First-principles data

MgRuSi4 [I4/mcm] by r²SCAN => average volume per atom 15.5 A^3/atom
ZnO/Mg0.1875Zn0.8125O on In0.25Al0.75N(10−10) by HSE06 with spin–orbit coupling => conduction band offset Ec(second layer) − Ec(first layer) 0.244 eV, theoretical energy gap of the first layer 2.493 eV, theoretical energy gap of the second layer 2.872 eV
InAsS4 [I-4] by r2SCAN+rVV10 => In-projected ⟨ωph⟩ 120 cm⁻¹, As-projected ⟨ωph⟩ 224 cm⁻¹, S-projected ⟨ωph⟩ 237 cm⁻¹
Ni2(TeO3)Cl2 [P21/m] by r2SCAN+U+rVV10 => Ni 3d orbital occupancy per atom 8.2, band center ε_3d − E_VBM of occupied Ni states -3.23 eV, Te 5s orbital occupancy per atom 1.4, band center ε_5s − E_VBM of occupied Te states -8.45 eV, Te 5p orbital occupancy per atom 1.9, band center ε_5p − E_VBM of occupied Te states -4.55 eV
Sc6CSe5 [C2/m] by r²SCAN => main component Vzz of the EFG tensor at C 0.09 ×10²¹ V/m², (Vxx − Vyy)/Vzz at the C site 0.01
RbAg2Br3 [Cmcm] by HSE => theoretical minimum direct band gap 3.18 eV, bandgap calculated with spin–orbit coupling (SOC) 3.13 eV
Tl4CdF6 [R-3c] by r²SCAN => mean Bader charge on thallium atoms 0.85 e, mean Bader charge on cadmium atoms 1.44 e, mean Bader charge on fluorine atoms -0.81 e
CuCdAlTe3 [I-42d] by HSE => theoretical minimum direct band gap 1.83 eV, bandgap calculated with spin–orbit coupling (SOC) 1.58 eV